DFT results

| Compound | Space group | Method | Result |
|---|---|---|---|
| SrYBS4 | P21/m | r2SCAN | field gradient Vzz (B) -0.31 ×10²¹ V/m²; field gradient's asymmetry (B) 0.64; quadrupole coupling size (B) 0.308 MHz; highest NQR line (B) 0.164 MHz |
| YRhIr2B2 | Cmmm | r2SCAN | field gradient Vzz (Y) 8.12 ×10²¹ V/m²; field gradient's asymmetry (Y) 0.20; field gradient Vzz (Rh) 4.90 ×10²¹ V/m²; field gradient's asymmetry (B) 0.45 |
| Zr3Mn | Cmcm | r2SCAN | field gradient Vzz (Mn) 4.98 ×10²¹ V/m²; field gradient's asymmetry (Mn) 0.09; quadrupole coupling size (Mn) 39.8 MHz; highest NQR line (Mn) 11.9 MHz |
| Sr12Pd6In | Im-3 | r2SCAN | field gradient Vzz (In) 0.00 ×10²¹ V/m² |
| CuZnGa | Pnma | r2SCAN | field gradient Vzz (Cu) -1.17 ×10²¹ V/m²; field gradient's asymmetry (Cu) 0.77; quadrupole coupling size (Cu) 6.22 MHz; highest NQR line (Cu) 3.40 MHz; field gradient Vzz (Zn) -5.17 ×10²¹ V/m²; field gradient's asymmetry (Zn) 0.36 |
| Ba2ZnO3 | C2/c | r2SCAN | field gradient Vzz (Zn) -2.93 ×10²¹ V/m²; field gradient's asymmetry (Zn) 0.97; quadrupole coupling size (Zn) 8.65 MHz; highest NQR line (Zn) 2.30 MHz |
| CaY2Si6 | P6/mmm | r2SCAN | field gradient Vzz (Si) -1.93 ×10²¹ V/m²; field gradient's asymmetry (Si) 0.17 |
| ScRhAl | Imma | r2SCAN | field gradient Vzz (Sc) -0.53 ×10²¹ V/m²; field gradient's asymmetry (Sc) 0.98; quadrupole coupling size (Sc) 2.80 MHz; highest NQR line (Sc) 0.538 MHz; field gradient Vzz (Rh) -10.1 ×10²¹ V/m²; field gradient's asymmetry (Rh) 0.73 |